Simulation summary

r²SCAN predicts that BaSrInSbO₆ (F4̄3m, #216) has a C11 of 281 GPa, a C12 of 88.7 GPa and a C44 of 82.4 GPa.